Computed values

formula; space group; theory; result
Sn2P2Se6; P21/c; r²SCAN+rVV10; conventional cell volume (20 atoms) 517.0 Å³
Zn2Cd2MgPbSe6; Cm; HISS; "conventional cell volume 638.9 Å³; number of atoms in the cell 24"
intermetallic HfSc3Ir2; Fmm2; HSE06; "conventional cell volume (Z = 4) 483.8 Å³; volume per atom 20.16 Å³"
double perovskite LuBa2SbO6; -; r²SCAN+rVV10; "conventional cell volume 582.8 Å³; number of atoms in the cell 40"
potassium zinc selenide K2Zn3Se4; Ibam; r²SCAN; "conventional cell volume 927.7 Å³; number of formula units Z 4; volume per atom 25.77 Å³"
niobium tungsten boride Nb2WB6; R-3m; optB88-vdW; "conventional cell volume (hexagonal axes) 248.3 Å³; number of formula units Z 3; volume per atom 9.197 Å³"
intermetallic Hf6ZnAg5; Cmm2; GGA-PBEsol; "conventional cell volume 447.8 Å³; number of atoms in the cell 24"
InGaSb2; P4/mmm; r²SCAN; "conventional cell volume 102.7 Å³; number of atoms in the cell 4"
B1 BiY; -; PET-OMat-S (machine-learned potential); "conventional cell volume (Z = 4) 254.9 Å³; volume per atom 31.86 Å³"
NiSi3P4; I-42m; r²SCAN; "conventional cell volume 277.1 Å³; number of formula units Z 2"
CaHgTe2; P-421m; r²SCAN+rVV10; "conventional cell volume (Z = 2) 249.6 Å³; volume per atom 31.20 Å³"
intermetallic Ag2Al; Fm-3m; rSCAN; "conventional cell volume 227.1 Å³; number of formula units Z 4; volume per atom 18.93 Å³"
nickel platinum phosphide Ni8PtP2; Cm; r²SCAN; "conventional cell volume 247.9 Å³; number of atoms in the cell 22"
TaSiC2; R3m; MACE-MPA-0 (machine-learned potential); conventional cell volume (hexagonal axes, 12 atoms) 148.2 Å³
InGaPSb; R3m; r²SCAN; "conventional cell volume (hexagonal axes, 24 atoms) 656.4 Å³; volume per atom 27.35 Å³"
calcium rhodium boride Ca2Rh3B; R-3m; r²SCAN; conventional cell volume (hexagonal axes, Z = 3) 280.8 Å³
TaNbTiN3; P-62c; PET-OMat-S (machine-learned potential); "conventional cell volume 134.4 Å³; number of formula units Z 2"
Hf4SiGe3; Pm; AM05; "conventional cell volume (8 atoms) 139.9 Å³; volume per atom 17.49 Å³"
RuSn2; I4/mcm; r²SCAN; conventional cell volume (12 atoms) 234.8 Å³
TiMoS3Se; P3m1; rVV10; conventional cell volume (Z = 1) 118.3 Å³
ordered LiMg0.5Zn0.5Sb; P-4m2; LDA; conventional cell volume (6 atoms) 128.9 Å³
K2SeS4; P-1; HSE06+D3; "conventional cell volume 377.4 Å³; number of atoms in the cell 14"
intermetallic ScZr; Pmma; r²SCAN; conventional cell volume (Z = 2) 95.32 Å³
ScInBi2O6; R3; GGA-PBE; "conventional cell volume (hexagonal axes) 436.7 Å³; number of atoms in the cell 30"